Simulation summary

Q: What does r²SCAN give for CuCsO2 (Cmcm, orthorhombic)?
A: The B/G is 2.71, the P-wave velocity V_P is 3.48 km s⁻¹, the transverse sound velocity is 1.73 km s⁻¹, the average acoustic velocity is 1.94 km s⁻¹, the T_D is 207 K and the lower limit of lattice thermal conductivity is 0.49 W/(m·K).